Ni1 Pt1 Si2 Ta2 (#11) by PBEsol => conventional cell volume 168.2 Å³, number of atoms in the cell 12
H4 Mg7 O24 P6 (#2) by r²SCAN => unit cell volume 416.2 Å³, number of atoms in the cell 41